DFT results

GdNa3I6 (C2, No. 5)
functional: r2SCAN+U, at the ground state's structure
estimated energy of the trivalent cerium 5d state below the bottom of the conduction band: 0.63 eV

LaOBr (P4/nmm)
functional: r2SCAN+U, at the ground state's structure
estimated energy of the trivalent cerium 5d state below the bottom of the conduction band: 0.40 eV